Q: What does r²SCAN and HSE06 give for 6H-BaTcO₃?
A: The highest LO frequency of the IR-active modes is 731 cm⁻¹.

Task: estimate the r²SCAN result for double perovskite Sr₂NdTaO₆.
Answer: highest LO frequency of the IR-active modes 678 cm⁻¹

Q: What does r²SCAN and HSE06 give for Gd7 O12 Y1 [I2₁2₁2₁]?
A: The highest LO frequency of the IR-active modes is 601 cm⁻¹.

Q: What does r²SCAN and r²SCAN+rVV10 give for Ba1 Ca2 Te3 [P3̄m1]?
A: The highest LO frequency of the IR-active modes is 211 cm⁻¹.